NbW4Mo5 (space group P4/mmm, #123)
functional: r²SCAN
unit cell volume: 159.5 Å³
number of atoms in the cell: 10
volume per atom: 15.95 Å³